C<sub>10</sub>H<sub>18</sub>Al<sub>2</sub>N<sub>2</sub>O<sub>12</sub> [C2, no. 5] by r²SCAN+rVV10 → modulus of the aluminum nuclear quadrupole coupling e²Qq/h 4.61 MHz, highest-frequency Al NQR line 1.31 MHz
Hf4GaN2 [Cmcm] by DFT (r2SCAN) → modulus of the nitrogen nuclear quadrupole coupling e²Qq/h 0.650 MHz, highest-frequency N NQR line 0.614 MHz